Simulation summary

Hf5Os4Co in P4/mmm, -1.5% biaxial strain in the (001) plane
functional: DFT (PBEsol)
calculated E$_{g}$: 0.0 eV